{"compound": "SrY2In2", "space_group": "P4/mbm, No. 127", "method": "r²SCAN", "total moment μ_tot [μB per formula unit]": 1.22}
{"compound": "Sr2MnAs2", "space_group": "Ibam", "method": "r2SCAN+rVV10", "total moment μ_tot [μB per formula unit]": 0.00}
{"compound": "FeCoPt", "space_group": "I4mm, No. 107", "method": "r²SCAN", "total moment μ_tot [μB per formula unit]": 5.15}
{"compound": "KIn(OH)4", "space_group": "I-4, No. 82", "method": "r²SCAN", "total moment μ_tot [μB per formula unit]": 0.00}
{"compound": "Ni9Sb2As", "space_group": "P4/mmm, No. 123", "method": "r²SCAN", "total moment μ_tot [μB per formula unit]": 0.94}
{"compound": "LiMgNi2O4", "space_group": "Imma, No. 74", "method": "PBE", "total moment μ_tot [μB per formula unit]": 3.00}
{"compound": "PdPt4", "space_group": "I4/m, No. 87", "method": "r²SCAN", "remark": "the magnetic order is undecided", "total moment μ_tot [μB per formula unit]": 0.9}
{"compound": "ZrAg6Al2", "space_group": "I4/mmm, No. 139", "method": "PBEsol", "total moment μ_tot [μB per formula unit]": 0.00}
{"compound": "Sc16InGe7Se32", "space_group": "P-43m, No. 215", "method": "r²SCAN", "total moment μ_tot [μB per formula unit]": 0.00}
{"compound": "Zr2CoNi6", "space_group": "C2/m, No. 12", "method": "r²SCAN", "remark": "the magnetic order is undecided", "total moment μ_tot [μB per formula unit]": 2.30}
{"compound": "CeNiCl6", "space_group": "P-31m", "method": "r2SCAN+U+rVV10", "total moment μ_tot [μB per formula unit]": 0.00}
{"compound": "Cd2CuZnO4", "space_group": "P-42m, No. 111", "method": "MS-B86bl", "remark": "another spin order may be lower", "total moment μ_tot [μB per formula unit]": 1.01}